DFT results

According to r2SCAN+rVV10, Sr2RhSb2 (space group C2/m) has an absorption of a small sphere in water (400 to 700 nm) of 20 μm²/μm³ and an absorption of a small sphere in water (700 to 1350 nm) of 11 μm²/μm³.
At the r2SCAN level, Hf2Ag3 (space group P4/nmm) shows an electrons outside the atoms per formula unit of 0.06.
At the HSE06 level, orthorhombic Ca$_{5}$BC$_{4}$Cl$_{3}$ (space group #63) shows a calculated least direct gap of 1.81 eV and a calculated band gap with spin-orbit coupling of 1.43 eV.
According to r2SCAN, tetragonal TiNi$_{4}$ (space group #87) has a volume of 11 Å³/atom.
At the r2SCAN level, monoclinic PbTi$_{3}$O$_{7}$ (space group #11) shows a highest polar longitudinal frequency of 906 cm-1.
When Rb2MnF6 (P63mc) is measured, the density is 3.98 g/cm³ (hexagonal, K2MnF6 type, X-ray density). At the r2SCAN+U level, hexagonal Rb$_{2}$MnF$_{6}$ shows a shear modulus of 12.5 GPa, a Young's modulus of 32.3 GPa, a Poisson ratio of 0.29, a density of 3.89 g/cm³, a hydrostatic bulk modulus of 25.5 GPa and a universal anisotropy index of 0.02.
According to HSE06, the (103) surface of Ca3Fe2O5Cl2 (space group I4/mmm) (ending in half a plane of Ca over Cl, from the bulk band edges) has a surface ionization energy of 6.0 eV.
At the r2SCAN+rVV10 level, CdTiSO6 (space group P312) shows a formation energy of -1.8 eV/atom.
At the r2SCAN+rVV10 level, triclinic HgH$_{2}$F$_{5}$ (space group #1) shows a formation energy of -1.4 eV/atom.
According to r2SCAN with spin–orbit coupling, orthorhombic CoNiRh (space group #44) has an orbital moments (spins along c, Co) of 0.088 μB, an orbital moments (spins along c, Ni) of 0.059 μB, an orbital moments (spins along b, Co) of 0.084 μB and an orbital moments (spins along b, Ni) of 0.052 μB.
At the HSE06 level, tetragonal Cs$_{5}$AuSOSe (space group #99) shows an electron effective mass of 0.47 m_e.
At the r2SCAN with spin–orbit coupling level, electrons as charge carriers in monoclinic BiTeSe (space group #12) (remark: The undoped crystal's own electrons and holes change the coefficient by 10 μV/K or more up to 10¹⁹ per cm³ at 300 K, up to 10²⁰ at 600 K and up to 10²⁰ at 900 K, and the second set's often at heavier doping and lower temperature too. Those values, of which some even have their sign reversed, hang on the gap, and on giving electrons and holes the same relaxation time. r2SCAN usually makes a gap too narrow. HSE06 gives these bands a gap of 0.04 eV) shows a Seebeck coefficient at 600 K (doping 1e+18 per cm³) of 23 μV/K, a Seebeck coefficient at 600 K (doping 1e+19 per cm³) of -32 μV/K, a Seebeck coefficient at 600 K (doping 1e+20 per cm³) of -177 μV/K and a Seebeck coefficient at 600 K (doping 1e+21 per cm³) of -42 μV/K.
According to r2SCAN, against HSE06's band edges, Ni on Cu's site in CsKCu2TeS (space group Pmmn) has a defect's donor level, below the conduction-band bottom of 2.08 eV, a defect's acceptor level, above the valence-band top of 1.82 eV, a defect's deepest level, from the nearer band edge of 0.65 eV, a peak energy of the acceptor's emission of 1.52 eV and a defect's classical barrier to capture of 1.94 eV.
At the r2SCAN level, YNiAl (space group P-62m) shows a shear modulus of 38 GPa and a Young's modulus of 100 GPa.
At the r2SCAN level, tetragonal PdRhGeO$_{6}$ (space group #102) shows a formation energy of -1.0 eV/atom.
According to r2SCAN+rVV10, SrCa2As2 (space group P-3m1) has a mean on site force constant (Sr) of 56 N/m, a mean on site force constant (Ca) of 85 N/m and a mean on site force constant (As) of 86 N/m.
At the r2SCAN level, CaEuCu2Sb2 (space group P-3m1) shows a states at the Fermi level of 0.14 per eV per atom.
According to HSE06, orthorhombic RbGeI$_{3}$ (space group #19) has a calculated band gap of 2.8 eV.
At the r2SCAN with HSE06's shift level, amorphous 77.9SiO$_{2}$·16.3B$_{2}$O$_{3}$·5.8BaO (remark: a learned potential made the glass) shows a calculated Tauc gap of 7.03 eV and a refractive index at 633 nm of 1.477.
According to r2SCAN with HSE06 band edges, a tellurium antisite on the zinc site in monoclinic Zn$_{2}$Te$_{3}$O$_{8}$ (space group #15) (remark: further charges may be stable) has a zero phonon line (hole capture at charge -2) of 2.68 eV, a relaxation energy (hole capture at charge -2) of 0.75 eV, a mean phonon energy (hole capture at charge -2) of 49 meV, a lower bound on the Huang Rhys factor (hole capture at charge -2) of 15.3, a classical barrier to nonradiative capture (hole capture at charge -2) of 1.25 eV and an emission peak if radiative (hole capture at charge -2) of 1.93 eV.
At the r2SCAN level, triclinic Gd$_{3}$AgO$_{6}$ (space group #2) shows an energy above hull of 0.0 meV/atom, a cohesive energy of 6.05 eV/atom and a density of 7.99 g/cm³.
At the r2SCAN level, tetragonal Ti$_{2}$NiIr$_{2}$AgAl$_{2}$ (space group #115) shows a magnetic moment of 0.0 μB/atom.
According to r2SCAN+rVV10, UTe2Br2 (space group P-1) has an electron mass within layers of 16 m_e, an electron density of states mass of 8.0 m_e, an effective density of conduction states at 300 K of 5.7e+20 per cm³, a distance to the next conduction band of its spin of 0.00 eV, a hole mass of 3.5 m_e and a hole mass within layers of 7.3 m_e.
At the r2SCAN level, tetragonal TaPd$_{4}$Cu$_{3}$ (space group #139) shows a calculated band gap with spin-orbit coupling of 0.00 eV.